First-principles data

Ti5Mo4Fe in #123 was studied in PBEsol, where its cell volume (10 atoms) equals 147.5 Å³. Within r2SCAN, Zr3Ti3Ge2P in #189 is found to have a cell volume (Z = 1) of 157.8 Å³ and a volume per atom of 17.53 Å³.